| Formula | Symmetry | Theory | Result |
|---|---|---|---|
| InGa3BP5 | R3m | HSE06 | cell volume (hexagonal axes) 588.4 Å³; number of atoms in the cell 30 |
| Ba2TaRhSe6 | P-3m1 | r2SCAN+rVV10 | cell volume (10 atoms) 258.3 Å³ |
| HfSi4C5 | I-4 | PBEsol | cell volume (20 atoms) 225.8 Å³ |
| SrLa3Al8 | R3m | r2SCAN | cell volume (hexagonal axes) 812.9 Å³; number of formula units Z 3; volume per atom 22.58 Å³ |
| LiC | Immm | MACE-MPA-0+D3(BJ) (machine-learned potential) | cell volume 90.17 Å³; number of atoms in the cell 8 |
| Rh3AgGa2 | P4/mmm | HSE06 | cell volume (Z = 1) 85.41 Å³ |
| zinc-blende BeO | - | PET-OMat-S (machine-learned potential) | cell volume (8 atoms) 56.50 Å³ |
| TaV2Ni6Zn3 | Cmmm | r2SCAN | cell volume 287.9 Å³; number of formula units Z 2 |